Simulation summary

crystal	space group	theory	result
Eu2OHF3	Pmn21, #31	r2SCAN	unit-cell volume 182.3 Å³; number of atoms in the cell 14; volume per atom 13.02 Å³
BaPbFeBiO6	F-43m	MACE-MPA-0 (machine-learned potential)	unit-cell volume (Z = 4) 576.3 Å³
Cs2KMn2F9	P63/mmc	PBE+U	conventional cell volume (28 atoms) 525.0 Å³
SnSi2O6	C2/c	PBE	unit cell volume (Z = 4) 453.8 Å³; volume per atom 12.60 Å³
AlRu2Nb	P4/mmm, #123	PBEsol	unit-cell volume (Z = 1) 57.45 Å³
SnSi2Ge3	Imm2, #44	PET-OMat-S (machine-learned potential)	unit cell volume 291.0 Å³; number of atoms in the cell 12
YPb2	P21/m	HSE06	conventional cell volume (6 atoms) 170.2 Å³
Sc2Bi2BaSe7	R32, #155	HSE06	cell volume V (hexagonal axes, Z = 3) 1506 Å³
Tl2KPO4	Pmn21, #31	r2SCAN+rVV10	cell volume (Z = 2) 300.2 Å³; volume per atom 18.76 Å³
Mg2Be2SeTe3	P-4m2, #115	r2SCAN	unit cell volume 209.9 Å³; number of atoms in the cell 8
magnesium metaborate	I-4, #82	r2SCAN	volume of the conventional unit cell (Z = 2) 116.1 Å³
InBP2	R3m	PBEsol	volume of the unit cell (hexagonal axes, Z = 3) 214.3 Å³; volume per atom 17.86 Å³
BaIn4	P-1	r2SCAN	volume of the unit cell 299.3 Å³; number of formula units Z 2
MoCrV3	Cmcm, #63	PET-OMat-S (machine-learned potential)	conventional cell volume (Z = 4) 269.3 Å³; volume per atom 13.46 Å³
rutile vanadium dioxide	-	r2SCAN	unit-cell volume 58.34 Å³; number of atoms in the cell 6
PbGe5Se8	C2/m, #12	r2SCAN+rVV10	conventional cell volume 645.7 Å³; number of atoms in the cell 28
V2W2Si3Ge	Pm, #6	r2SCAN+SOC	cell volume V (8 atoms) 114.1 Å³
C4H5BK2O7	P212121, #19	r2SCAN+rVV10	unit cell volume (76 atoms) 849.7 Å³; volume per atom 11.18 Å³
InHgTlBrCl5	P1, #1	SevenNet-l3i5 (machine-learned potential)	unit-cell volume (9 atoms) 300.0 Å³
Au2SrS4	I41/a, #88	PBEsol	cell volume V 619.6 Å³; number of atoms in the cell 28
Li8GeO6	R-3, #148	HSE06	volume of the unit cell (hexagonal axes) 356.4 Å³; number of formula units Z 3
La2Sr2O5	Cmce, #64	MACE-MPA-0 (machine-learned potential)	unit-cell volume (36 atoms) 582.2 Å³
Zr4Ru4Ir3As6	I4/mmm	PBE	conventional cell volume 554.9 Å³; number of formula units Z 2; volume per atom 16.32 Å³
Zr2MoN3	P21/m, #11	r2SCAN	unit cell volume 137.1 Å³; number of atoms in the cell 12